Computed values

PBEsol run on AgC2K in P4/mmm, No. 123 (remark: doubtful: it relaxed to a cell whose proportions differ from the given one's by over 8%) finished: cell volume V = 93.94 Å³, number of atoms in the cell = 4
LDA run on InSeTl in C2/m, No. 12 finished: cell volume V (12 atoms) = 333.8 Å³
r2SCAN run on Ni3PtS6 in R3, No. 146 finished: unit cell volume (hexagonal axes, 30 atoms) = 464.8 Å³
HSEsol run on NiRh5 in Cmmm, No. 65 finished: unit cell volume (Z = 2) = 153.1 Å³, volume per atom = 12.76 Å³
r2SCAN run on O4Sc4Se4Ti in C2/m, No. 12 finished: cell volume V (26 atoms) = 429.8 Å³
r2SCAN run on RhCuH4 in P4/mmm finished: unit cell volume = 39.54 Å³, number of atoms in the cell = 6
PBEsol run on Al3As8Ga5 in Amm2, No. 38 finished: cell volume (32 atoms) = 727.5 Å³
r2SCAN run on 3R beta-In2Se3 finished: cell volume V (hexagonal axes) = 397.7 Å³, number of formula units Z = 3
PET-OMat-S+D3(BJ) (machine-learned potential) run on Rb2CdZn2S4 in C2/m finished: cell volume = 429.9 Å³, number of atoms in the cell = 18
PBE run on CaYAl8 in Cmmm finished: unit cell volume = 409.9 Å³, number of formula units Z = 2
PBE run on NaNbO3 in Cmcm finished: unit cell volume (Z = 4) = 243.4 Å³
HSE06+D3 run on S3SbSc in P21/m, No. 11 finished: volume of the unit cell = 234.8 Å³, number of atoms in the cell = 10
HSE06 run on GeO4Th in P21/c, No. 14 finished: unit cell volume (24 atoms) = 315.8 Å³, volume per atom = 13.16 Å³
PBEsol run on BN2Sc in Pmn21, No. 31 finished: unit-cell volume (8 atoms) = 69.18 Å³
r2SCAN run on Ca2MgPt3Al4 in P-4m2 finished: cell volume V (10 atoms) = 192.9 Å³
EAM (force field) run on Ta4PtNi in P4/mcc finished: unit cell volume (Z = 2) = 198.7 Å³